Computed values

Fr2TbAgBr6 (space group Fm-3m, cubic) was studied in r2SCAN+rVV10 shifted to the HSE06 gap (remark: 4f levels left out), where its long-wavelength index of refraction equals 1.86, its clamped-ion dielectric permittivity ε(∞) equals 3.48, its RI at 589 nm equals 1.91, its Abbe number V_d equals 29, its energy at which direct absorption first reaches 1 per micrometre equals 5.05 eV and its calculated absorption edge offset above E_g equals 0.53 eV. Rb2TeSe4 (space group C2/m, monoclinic) was studied in r2SCAN+rVV10 shifted to the HSE06 gap, where its long-wavelength index of refraction equals 2.76, its clamped-ion dielectric permittivity ε(∞) equals 7.61, its RI at 589 nm equals 3.49, its double refraction at long wavelengths equals 0.449, its optical anisotropy Δn (589 nm) equals 0.453 and its energy at which direct absorption first reaches 1 per micrometre equals 1.79 eV. MgTi2O2(PO4)2 (space group P21/c, monoclinic) was studied in r2SCAN shifted to the HSE06 gap, where its long-wavelength index of refraction equals 1.85, its clamped-ion dielectric permittivity ε(∞) equals 3.41, its RI at 589 nm equals 1.89, its double refraction at long wavelengths equals 0.168, its optical anisotropy Δn (589 nm) equals 0.185 and its Abbe number V_d equals 32. Within r2SCAN shifted to the HSE06 gap, Ba5Sc6O14 (space group Cmc21, orthorhombic) is found to have a long-wavelength index of refraction of 1.83, a clamped-ion dielectric permittivity ε(∞) of 3.35, a RI at 589 nm of 1.86, a double refraction at long wavelengths of 0.019, an optical anisotropy Δn (589 nm) of 0.018 and an Abbe number V_d of 37. NaNi(SO4)2 (space group P-3, trigonal) was studied in r2SCAN+U shifted to the HSE06 gap, where its long-wavelength index of refraction equals 2.53, its clamped-ion dielectric permittivity ε(∞) equals 6.41, its double refraction at long wavelengths equals 1.274, its optical anisotropy Δn (589 nm) equals 1.053, its energy at which direct absorption first reaches 1 per micrometre equals 1.25 eV and its calculated absorption edge offset above E_g equals 0.10 eV. Nb2OTe4Cl10 (space group P-1, triclinic) was studied in r2SCAN+rVV10 shifted to the HSE06 gap, where its long-wavelength index of refraction equals 2.60, its clamped-ion dielectric permittivity ε(∞) equals 6.74, its RI at 589 nm equals 2.18, its double refraction at long wavelengths equals 0.634, its optical anisotropy Δn (589 nm) equals 0.582 and its energy at which direct absorption first reaches 1 per micrometre equals 1.62 eV. Within r2SCAN+rVV10 shifted to the HSE06 gap, La(OH)Br2 (space group P21/m, monoclinic) is found to have a long-wavelength index of refraction of 1.95, a clamped-ion dielectric permittivity ε(∞) of 3.79, a RI at 589 nm of 1.99, a double refraction at long wavelengths of 0.023, an optical anisotropy Δn (589 nm) of 0.022 and an Abbe number V_d of 34. Experiment gives SrBi2Ta2O9 (Cmc21) a refractive index of 2.25 (film, at 1064 nm) and an electronic permittivity of 5.3. Within r2SCAN shifted to the HSE06 gap + spin-orbit coupling, tetragonal strontium bismuth tantalate is found to have a long-wavelength index of refraction of 2.28, a clamped-ion dielectric permittivity ε(∞) of 5.18, a RI at 589 nm of 2.36, a double refraction at long wavelengths of 0.067, an optical anisotropy Δn (589 nm) of 0.075 and an Abbe number V_d of 21. SnGe2Se3 (space group P21/m, monoclinic) was studied in r2SCAN+rVV10 shifted to the HSE06 gap, where its long-wavelength index of refraction equals 3.90, its clamped-ion dielectric permittivity ε(∞) equals 15.2, its RI at 589 nm equals 5.17, its double refraction at long wavelengths equals 0.261, its optical anisotropy Δn (589 nm) equals 1.091 and its energy at which direct absorption first reaches 1 per micrometre equals 1.21 eV. CrNbO4 (space group Pbcn) was studied in r2SCAN+U shifted to the HSE06 gap, where its long-wavelength index of refraction equals 2.29, its clamped-ion dielectric permittivity ε(∞) equals 5.25, its RI at 589 nm equals 2.37, its double refraction at long wavelengths equals 0.148, its optical anisotropy Δn (589 nm) equals 0.164 and its Abbe number V_d equals 22. Within r2SCAN+U+rVV10 shifted to the HSE06 gap, NiReF6 (space group P-1) is found to have a long-wavelength index of refraction of 1.60, a clamped-ion dielectric permittivity ε(∞) of 2.56, a RI at 589 nm of 1.62, a double refraction at long wavelengths of 0.152, an optical anisotropy Δn (589 nm) of 0.163 and an Abbe number V_d of 50. Within r2SCAN shifted to the HSE06 gap, Cs2NaTlF6 (space group Fm-3m, cubic) is found to have a long-wavelength index of refraction of 1.55, a clamped-ion dielectric permittivity ε(∞) of 2.40, a RI at 589 nm of 1.56, an Abbe number V_d of 59, an energy at which direct absorption first reaches 1 per micrometre of 6.05 eV and a calculated absorption edge offset above E_g of 0.39 eV.